First-principles data

Formula, Space group, System, Functional, Remark, Result
MgI2 on WSe2, -, -, r2SCAN+rVV10, -, binding energy 12.4 meV/Å²; spacing 3.73 Å; interface dipole -0.0819 eV
AlOCl, Pmmn, -, r2SCAN+rVV10, -, exfoliation energy 14.8 meV/Å²; exfoliation energy 28 meV/atom; layer ionisation energy 8.23 eV; layer electron affinity 1.38 eV
Sr2NiCuP2, P-6m2, "neutral vacant P site (VP) (next to 3 Cu), 24-atom cell, from the pure elements", PET-OMat-S (machine-learned potential), -, formation energy 3.2 eV
AgSn2Sb3 (010), Cc, "top layer AgSnSb2, then Sn2Sb2", r2SCAN+rVV10, -, surface energy 0.6 J/m²
La4GeSe2S, Imma, -, r2SCAN+rVV10, -, interband ε2 (3 eV) 5.3; interband ε2 (5 eV) 6.7
spinel ZnAl2S4, -, "vacant Al site (VAl), in the growth that favours it most", r2SCAN with HSE06 band edges, further charges may be stable, formation energy with Fermi level at valence band top (charge -3) 8.10 eV
Pb4LaSb3O13, R3m, -, DFT-r2SCAN, -, hole mass (in the ab plane) 9.7 m_e
In2HfI2Cl4, C2/m, -, r2SCAN+rVV10 shifted to the HSE06 gap, -, refractive index at 589 nm (at 37° from a) 2.11; refractive index at 589 nm (along b) 2.30; refractive index at 589 nm (at 41° from c) 2.42
MnPb4S2Te3, I4mm, -, DFT-r2SCAN, -, mean electron effective mass 0.38 electron masses
InCrSe3, P21/m, -, r2SCAN+rVV10, -, electron mass within layers 0.74 m_e; electron density of states mass 1.6 m_e; effective density of conduction states at 300 K 5.1e+19 per cm³; distance to the next conduction band of its spin 0.00 eV; hole mass 0.70 m_e; hole mass within layers 1.9 m_e
La6Sn2AsSe3, C2/m, -, r2SCAN+rVV10, -, "electrons per atom (filled shells, Se 4p) 4.5; band centre from the Fermi level (filled shells, Se 4p) -3.97 eV"
Zr2Ni2GaBi, I-42d, -, r2SCAN+SOC, "The undoped crystal's own electrons and holes change the coefficient by 10 μV/K or more up to 10¹⁹ per cm³ at 600 K and up to 10²⁰ at 900 K, and the second set's often at heavier doping and lower temperature too. Those values, of which some even have their sign reversed, hang on the gap, and on giving electrons and holes the same relaxation time. HSE06 gives these bands a gap of 0.60 eV", undoped Seebeck coefficient (300 K) -328 μV/K; undoped Seebeck coefficient (600 K) -210 μV/K; undoped Seebeck coefficient (900 K) -202 μV/K
Li4MgRh2Ge, P-4m2, -, DFT-HSE06, -, calculated band gap 0.0 eV
CaTiSi2O7, C2, -, DFT-r2SCAN, signs depend on the cell's orientation, electrons' part of the Pockels coefficient (r41) 1.18 pm/V; electrons' part of the Pockels coefficient (r43) -0.71 pm/V; electrons' part of the Pockels coefficient (r32) -0.75 pm/V; electrons' part of the Pockels coefficient (r52) 1.18 pm/V; electrons' part of the Pockels coefficient (r63) 1.14 pm/V; electrons' part of the Pockels coefficient (r12) -0.38 pm/V
CsYTe4, P4/nbm, -, r2SCAN+rVV10, -, elastic constant (C11) 61.0 GPa; elastic constant (C12) 36.5 GPa; elastic constant (C13) 13.0 GPa; elastic constant (C33) 44.0 GPa; elastic constant (C44) 13.1 GPa; elastic constant (C66) 41.1 GPa
ordered Sr0.5Ca0.5GaSn, P63/mmc, -, DFT-r2SCAN, -, elastic constant (C11) 101 GPa; elastic constant (C12) 31.6 GPa; elastic constant (C13) 24.4 GPa; elastic constant (C33) 61.2 GPa; elastic constant (C44) 36.3 GPa
Ca2MgO3, P-3m1, -, MACE-MPA-0 (machine-learned potential), -, bulk modulus 115 GPa
K3ReH8, I-42m, -, r2SCAN+SOC, -, valence spin splitting 0.00 meV; conduction spin splitting 100 meV; conduction spin splitting coefficient α 0.44 eV Å
γ-TaON, -, at 600 K, DFT-r2SCAN, -, cubic forces at classical thermal displacements percent of harmonic 18; four phonon percent of heat carrying phonons scattering 12; tunnelling percent of conductivity 15
ordered MoAs0.5P0.5, Pmm2, 4 + 4 superlattice, DFT-r2SCAN, -, mean distance from As to its 6 nearest neighbours 2.531 Å
Mn2Pt9Al, P4/mmm, -, r2SCAN+SOC, -, magnetic anisotropy constant 0.083 MJ/m³; magnetic anisotropy energy 0.046 meV per magnetic atom; spin magnetisation 0.59 T
TiW, Cmmm, -, DFT-r2SCAN, -, density 12.02 g/cm³; energy above competing phases 68 meV/atom; cohesive energy 6.31 eV/atom
CaAg2SiTe4, I-42m, p-type transport, r2SCAN+SOC, -, Seebeck coefficient at 600 K (doping 1e+18 per cm³) 611 μV/K; Seebeck coefficient at 600 K (doping 1e+19 per cm³) 414 μV/K; Seebeck coefficient at 600 K (doping 1e+20 per cm³) 230 μV/K; Seebeck coefficient at 600 K (doping 1e+21 per cm³) 95 μV/K
ordered Ba0.75Ca0.25O, Cmmm, -, DFT-PBEsol, -, lowest optical phonon at the zone centre (negative if imaginary) -114.8 cm⁻¹; mean electronic relative permittivity 4.264; long-wavelength refractive index (mean over directions) 2.065